Simulation summary

A F atom occupying an O lattice site in monoclinic Al<sub>4</sub>SiO<sub>8</sub> (C2/m) (lattice site 4i, frac. coords [0.16, 0, 0.21]) was studied in r2SCAN with HSE06 band edges, where its E(-/+) - E<sub>VBM</sub> equals 5.88 eV and its E<sub>CBM</sub> - E(-/+) equals 0.75 eV.
Within HSE, La on Mg's site in La2MgNiO6 (R-3) (remark: further charges may be stable) is found to have an E(0/+) - E<sub>VBM</sub> of 1.76 eV and an E<sub>CBM</sub> - E(0/+) of 0.91 eV.
Within HSE, trigonal TlFeMo<sub>2</sub>O<sub>8</sub> (P-3m1) is found to have a theoretical E<sub>g</sub> of 3.57 eV.
Within r²SCAN, monoclinic FePS (P2<sub>1</sub>/c) (300 K) is found to have a 3rd-order/2nd-order force ratio in percent for thermal displacements with classical statistics of 11, a Γ<sub>4ph</sub> as a percentage of Γ<sub>total</sub> for heat-carrying phonons of 5 and a coherences' conductivity κ<sub>C</sub> as a percentage of total lattice thermal conductivity of 0.00.
rhombohedral TlYO<sub>3</sub> (R-3) was studied in r²SCAN, where its electron effective mass in the ab plane equals 0.43 mₑ and its m<sub>e</sub>*[001] equals 0.37 mₑ.
Within r2SCAN with spin–orbit coupling, cristobalite-like GeSe2 (I-42d) is found to have an undoped Seebeck coefficient at 900 K of -314 uV/K.
tetragonal ruthenium sesquisilicide (I4/mmm) (lattice parameters set to Ru<sub>2</sub>Al<sub>3</sub> values) was studied in r²SCAN (remark: doubtful: a missing or small moment may come from starting with too little spin, or none), where its mean density of states in a window of roughly ±0.2 eV centred on E<sub>F</sub> equals 0.843 states/eV per atom.
Within r²SCAN, triclinic K<sub>2</sub>MgMo<sub>2</sub>O<sub>8</sub>·2H<sub>2</sub>O (P-1) is found to have a constant-volume specific heat capacity at 298 K of 0.686 J/(g K).
Lu2TaNbO8 (P2) was studied in HSE06@PBE, where its theoretical E<sub>g</sub> equals 5.64 eV.
Within r2SCAN+rVV10 with HSE06 band edges, a S atom occupying a N lattice site in orthorhombic CH<sub>10</sub>AlFN<sub>2</sub>O<sub>6</sub>P<sub>2</sub> (Cmcm) is found to have an E(-/+) - E<sub>VBM</sub> of 4.00 eV and an E<sub>CBM</sub> - E(-/+) of 3.34 eV.
Within HSE, tetragonal CsCuC<sub>2</sub> (P4<sub>2</sub>/mmc) is found to have a theoretical E<sub>g</sub> of 2.82 eV.
cubic Co<sub>3</sub>Si (Pm-3m) (AFM, alternating (111) planes) was studied in HSE12s (remark: doubtful: it includes the strain energy of another functional's geometry), where its total energy with respect to the ferromagnetically initialised solution equals 301.6 meV per Co atom.
Sc2GaGe (P21/m) was studied in r²SCAN, where its rigidity modulus equals 64.1 GPa, its elastic modulus equals 156 GPa, its lateral contraction ratio ν equals 0.22, its crystal density equals 4.96 g cm⁻³, its bulk modulus (K) equals 91.2 GPa and its elastic anisotropy index Aᵁ equals 0.41.
Ba3SrZn3H14 (P31m) was studied in r²SCAN, where its theoretical lowest direct band-gap energy E<sub>dir</sub> equals 2.153 eV.
Within HSE12s, orthorhombic MnPbSeTe (Pmn2<sub>1</sub>) (remark: not the ground state) is found to have a maximum local spin moment of 4.625 μ_B.
CaIrIn4 (Pmma) was studied in HSE06 with spin–orbit coupling, where its undoped Seebeck coefficient at 300 K equals 1 uV/K, its undoped Seebeck coefficient at 600 K equals 2 uV/K and its undoped Seebeck coefficient at 900 K equals 3 uV/K.
monoclinic KFeVS<sub>3</sub> (P2<sub>1</sub>/m) was studied in r²SCAN, where its volume equals 20.8 A^3/atom.
Within HSE, rhombohedral Na<sub>2</sub>MoBr<sub>6</sub> (R-3) is found to have a size of the largest magnetic moment inside any molybdenum atomic sphere of 1.54 μ_B.
Within HSE, tetragonal ordered Sc<sub>0.5</sub>Al<sub>0.5</sub>N (P4/nmm) (under an applied pressure of 3 GPa) is found to have a frequency of the lowest Γ-point optical mode (negative values denote imaginary frequencies) of 141.1 cm-1.
hexagonal Hf<sub>3</sub>Ru<sub>3</sub>GeAs<sub>2</sub> (P-62m) was studied in r²SCAN (remark: metallic, and in good metals electrons carry most of the heat), where its ratio of bulk to shear moduli (K/G) equals 2.25, its v<sub>l</sub> equals 5.24 km s⁻¹, its shear wave velocity equals 2.77 km s⁻¹, its mean sound velocity v<sub>m</sub> equals 3.09 km s⁻¹, its Debye temperature (Θ<sub>D</sub>) equals 365 K and its theoretical minimum κ<sub>L</sub> equals 0.94 W/m·K.
Within r2SCAN+rVV10, monoclinic C<sub>2</sub>H<sub>6</sub>O<sub>2</sub>N<sub>4</sub> (P2<sub>1</sub>/c) is found to have an electron band mass of 2.50 mₑ.
Within CAM-B3LYP, BaSrCa2Cu2N2 (Amm2) is found to have a volume of 23.0 A^3/atom.
tetragonal ScAuHg (P4/mmm) was studied in optB88-vdW, where its volume equals 19.6 A^3/atom.
monoclinic NaCu<sub>2</sub>F<sub>6</sub> (C2/m) was studied in r²SCAN (remark: the magnetic order is undecided), where its largest atomic magnetic moment equals 1.02 μ_B, its net magnetization equals 0.32 T and its magnetic energy difference ΔE = E<sub>other</sub> − E<sub>FM</sub> (lowest-energy other order) equals 0.0 meV per magnetic atom.